First-principles data

Formula, Symmetry, System, Theory, Remark, Result, expt.
Ag₂P₂O₇, "C2/c, monoclinic", at 300 K, r²SCAN, -, "κ_L,a 3.2 W/m·K; κ_L along b 2.0 W/m·K; lattice thermal conductivity along the c axis 2.7 W/m·K", -
AgMg3(CO3)4, C2, at 600 K, r²SCAN, -, phonon thermal conductivity (κ_ph) 2.1 W/m·K; isotopically pure lattice thermal conductivity 2.1 W/m·K; lattice thermal conductivity of a polycrystal with 100 nm grains 1.9 W/m·K; lattice component of thermal diffusivity 0.62 mm²/s; constant-volume volumetric heat capacity ρc_v 3.38 MJ/(m³ K); specific-heat-weighted anharmonic phonon linewidth in percent of frequency 4.7, -
SrZnNi(PO₄)₂, "P1̄, triclinic", at 300 K, r2SCAN+U, -, phonon thermal conductivity (κ_ph) 2.8 W/m·K; isotopically pure lattice thermal conductivity 2.8 W/m·K; lattice thermal conductivity of a polycrystal with 100 nm grains 2.0 W/m·K; lattice component of thermal diffusivity 1.2 mm²/s; constant-volume volumetric heat capacity ρc_v 2.41 MJ/(m³ K); specific-heat-weighted anharmonic phonon linewidth in percent of frequency 2.5, -
TaON, C2/m, at 300 K, r²SCAN, -, "κ_L,a 6.8 W/m·K; κ_L along b 12 W/m·K; lattice thermal conductivity along the c axis 6.8 W/m·K", -
Sr5Ca3Te8, R-3m, at 600 K, r2SCAN+rVV10, -, phonon thermal conductivity (κ_ph) 2.8 W/m·K; isotopically pure lattice thermal conductivity 2.8 W/m·K; lattice thermal conductivity of a polycrystal with 100 nm grains 2.2 W/m·K; lattice component of thermal diffusivity 2.4 mm²/s; constant-volume volumetric heat capacity ρc_v 1.17 MJ/(m³ K); specific-heat-weighted anharmonic phonon linewidth in percent of frequency 2.9, -
LaSi₃N₅, "P2₁2₁2₁, orthorhombic", at 300 K, r²SCAN, -, phonon thermal conductivity (κ_ph) 7.8 W/m·K; isotopically pure lattice thermal conductivity 7.9 W/m·K; lattice thermal conductivity of a polycrystal with 100 nm grains 4.1 W/m·K; lattice component of thermal diffusivity 3.7 mm²/s; constant-volume volumetric heat capacity ρc_v 2.11 MJ/(m³ K); specific-heat-weighted anharmonic phonon linewidth in percent of frequency 0.89, thermal conductivity 4.1 W/(m K) (ceramic)
Ca₉Sn₃N₂, "P3̄m1, trigonal", at 300 K, r²SCAN, "metallic, and in good metals electrons carry most of the heat; the lattice part leaves out scattering by electrons, so may be too high", "κ_L,a 3.3 W/m·K; κ_L along b 3.3 W/m·K; lattice thermal conductivity along the c axis 3.0 W/m·K", -
ZrCuSiAs-type LaMnAsO, "P4/nmm, tetragonal", at 600 K, r²SCAN, -, phonon thermal conductivity (κ_ph) 5.1 W/m·K; isotopically pure lattice thermal conductivity 5.1 W/m·K; lattice thermal conductivity of a polycrystal with 100 nm grains 3.6 W/m·K; lattice component of thermal diffusivity 2.4 mm²/s; constant-volume volumetric heat capacity ρc_v 2.10 MJ/(m³ K); specific-heat-weighted anharmonic phonon linewidth in percent of frequency 2.6, -
LaZrSbO₆, "P312, trigonal", at 600 K, r²SCAN, -, phonon thermal conductivity (κ_ph) 2.7 W/m·K; isotopically pure lattice thermal conductivity 2.7 W/m·K; lattice thermal conductivity of a polycrystal with 100 nm grains 2.3 W/m·K; lattice component of thermal diffusivity 1.0 mm²/s; constant-volume volumetric heat capacity ρc_v 2.65 MJ/(m³ K); specific-heat-weighted anharmonic phonon linewidth in percent of frequency 3.4, -
CaSnV₂O₈, "C2/m, monoclinic", at 300 K, r²SCAN, -, phonon thermal conductivity (κ_ph) 4.7 W/m·K; isotopically pure lattice thermal conductivity 4.7 W/m·K; lattice thermal conductivity of a polycrystal with 100 nm grains 3.4 W/m·K; lattice component of thermal diffusivity 2.2 mm²/s; constant-volume volumetric heat capacity ρc_v 2.14 MJ/(m³ K); specific-heat-weighted anharmonic phonon linewidth in percent of frequency 2.2, -
CaNiRuO₆, "C2, monoclinic", at 300 K, r2SCAN+U, -, "κ_L,a 6.5 W/m·K; κ_L along b 5.4 W/m·K; lattice thermal conductivity along the c axis 3.1 W/m·K", -
CuNi₂IrO₆, "R3, rhombohedral", at 600 K, r2SCAN+U, "metallic, and in good metals electrons carry most of the heat; the lattice part leaves out scattering by electrons, so may be too high", phonon thermal conductivity (κ_ph) 4.2 W/m·K; isotopically pure lattice thermal conductivity 4.2 W/m·K; lattice thermal conductivity of a polycrystal with 100 nm grains 3.2 W/m·K; lattice component of thermal diffusivity 1.1 mm²/s; constant-volume volumetric heat capacity ρc_v 3.86 MJ/(m³ K); specific-heat-weighted anharmonic phonon linewidth in percent of frequency 3.6, -
La₃ScO₆, "Cmc2₁, orthorhombic", at 600 K, r²SCAN, -, "κ_L,a 1.6 W/m·K; κ_L along b 1.3 W/m·K; lattice thermal conductivity along the c axis 2.0 W/m·K", -
SrCaSeS, "R3m, rhombohedral", at 300 K, r2SCAN+rVV10, -, phonon thermal conductivity (κ_ph) 7.3 W/m·K; isotopically pure lattice thermal conductivity 7.5 W/m·K; lattice thermal conductivity of a polycrystal with 100 nm grains 4.9 W/m·K; lattice component of thermal diffusivity 5.0 mm²/s; constant-volume volumetric heat capacity ρc_v 1.48 MJ/(m³ K); specific-heat-weighted anharmonic phonon linewidth in percent of frequency 0.91, -
SrGa₂SnO₆, "R3̄, rhombohedral", at 300 K, r²SCAN, -, phonon thermal conductivity (κ_ph) 6.2 W/m·K; isotopically pure lattice thermal conductivity 6.3 W/m·K; lattice thermal conductivity of a polycrystal with 100 nm grains 4.2 W/m·K; lattice component of thermal diffusivity 2.7 mm²/s; constant-volume volumetric heat capacity ρc_v 2.30 MJ/(m³ K); specific-heat-weighted anharmonic phonon linewidth in percent of frequency 2.5, -
yttrium(III) selenide, "Fddd, orthorhombic", at 600 K, r2SCAN+rVV10, -, phonon thermal conductivity (κ_ph) 1.8 W/m·K; isotopically pure lattice thermal conductivity 1.8 W/m·K; lattice thermal conductivity of a polycrystal with 100 nm grains 1.3 W/m·K; lattice component of thermal diffusivity 1.3 mm²/s; constant-volume volumetric heat capacity ρc_v 1.43 MJ/(m³ K); specific-heat-weighted anharmonic phonon linewidth in percent of frequency 2.2, -
NaNbSe₂, "P6₃/mmc, hexagonal", at 300 K, r²SCAN, -, "κ_L,a 12 W/m·K; κ_L along b 12 W/m·K; lattice thermal conductivity along the c axis 3.9 W/m·K", -
BaNi2S4, P21/m, at 600 K, r²SCAN, -, "κ_L,a 2.6 W/m·K; κ_L along b 3.2 W/m·K; lattice thermal conductivity along the c axis 1.6 W/m·K", -
calcium peroxide, "C2/c, monoclinic", at 300 K, r²SCAN, -, "κ_L,a 13 W/m·K; κ_L along b 14 W/m·K; lattice thermal conductivity along the c axis 12 W/m·K", -
KNaSmTaO₅, "P4/nmm, tetragonal", at 300 K, r²SCAN, -, "κ_L,a 3.2 W/m·K; κ_L along b 3.2 W/m·K; lattice thermal conductivity along the c axis 1.9 W/m·K", -
Li₃CuO₃, "P4₂/mnm, tetragonal", at 300 K, r²SCAN, -, "κ_L,a 6.4 W/m·K; κ_L along b 6.4 W/m·K; lattice thermal conductivity along the c axis 5.2 W/m·K", -
MgNiW2O8, P1, at 300 K, r2SCAN+U, -, phonon thermal conductivity (κ_ph) 5.2 W/m·K; isotopically pure lattice thermal conductivity 5.2 W/m·K; lattice thermal conductivity of a polycrystal with 100 nm grains 3.5 W/m·K; lattice component of thermal diffusivity 1.9 mm²/s; constant-volume volumetric heat capacity ρc_v 2.66 MJ/(m³ K); specific-heat-weighted anharmonic phonon linewidth in percent of frequency 1.8, -
magnesium orthotellurate, "R3̄, rhombohedral", at 600 K, r²SCAN, -, phonon thermal conductivity (κ_ph) 4.2 W/m·K; isotopically pure lattice thermal conductivity 4.2 W/m·K; lattice thermal conductivity of a polycrystal with 100 nm grains 3.5 W/m·K; lattice component of thermal diffusivity 1.2 mm²/s; constant-volume volumetric heat capacity ρc_v 3.43 MJ/(m³ K); specific-heat-weighted anharmonic phonon linewidth in percent of frequency 3.9, -
ordered inverse spinel magnesium gallate, "P4₁22, tetragonal", at 600 K, r²SCAN, -, phonon thermal conductivity (κ_ph) 12 W/m·K; isotopically pure lattice thermal conductivity 12 W/m·K; lattice thermal conductivity of a polycrystal with 100 nm grains 6.4 W/m·K; lattice component of thermal diffusivity 3.2 mm²/s; constant-volume volumetric heat capacity ρc_v 3.76 MJ/(m³ K); specific-heat-weighted anharmonic phonon linewidth in percent of frequency 2.2, -
Tb₆OsI₁₀, "P1̄, triclinic", at 300 K, r2SCAN+rVV10, -, "κ_L,a 0.88 W/m·K; κ_L along b 0.70 W/m·K; lattice thermal conductivity along the c axis 0.68 W/m·K", -
NdCrOS2, C2/m, at 300 K, r²SCAN, -, "κ_L,a 7.1 W/m·K; κ_L along b 12 W/m·K; lattice thermal conductivity along the c axis 6.1 W/m·K", -
Ba₂Cu(BO₃)₂, "C2/m, monoclinic", at 600 K, r²SCAN, -, "κ_L,a 1.0 W/m·K; κ_L along b 2.5 W/m·K; lattice thermal conductivity along the c axis 1.4 W/m·K", -
rhombohedral lanthanum chromite, -, at 600 K, r2SCAN+U, -, "κ_L,a 1.9 W/m·K; κ_L along b 1.9 W/m·K; lattice thermal conductivity along the c axis 2.4 W/m·K", -
SrPd(PO₄)₂, "C2/c, monoclinic", at 600 K, r²SCAN, -, phonon thermal conductivity (κ_ph) 1.9 W/m·K; isotopically pure lattice thermal conductivity 1.9 W/m·K; lattice thermal conductivity of a polycrystal with 100 nm grains 1.7 W/m·K; lattice component of thermal diffusivity 0.67 mm²/s; constant-volume volumetric heat capacity ρc_v 2.84 MJ/(m³ K); specific-heat-weighted anharmonic phonon linewidth in percent of frequency 4.8, -
CoV₃O₈, "P1, triclinic", at 300 K, r2SCAN+U, -, phonon thermal conductivity (κ_ph) 3.9 W/m·K; isotopically pure lattice thermal conductivity 3.9 W/m·K; lattice thermal conductivity of a polycrystal with 100 nm grains 2.9 W/m·K; lattice component of thermal diffusivity 1.5 mm²/s; constant-volume volumetric heat capacity ρc_v 2.65 MJ/(m³ K); specific-heat-weighted anharmonic phonon linewidth in percent of frequency 3.9, -
InAl2F9, P321, at 600 K, r²SCAN, -, "κ_L,a 2.0 W/m·K; κ_L along b 2.0 W/m·K; lattice thermal conductivity along the c axis 2.9 W/m·K", -
BaSm₂NiO₅, "Immm, orthorhombic", at 300 K, r2SCAN+U, -, phonon thermal conductivity (κ_ph) 2.7 W/m·K; isotopically pure lattice thermal conductivity 2.8 W/m·K; lattice thermal conductivity of a polycrystal with 100 nm grains 2.3 W/m·K; lattice component of thermal diffusivity 1.1 mm²/s; constant-volume volumetric heat capacity ρc_v 2.44 MJ/(m³ K); specific-heat-weighted anharmonic phonon linewidth in percent of frequency 5.2, -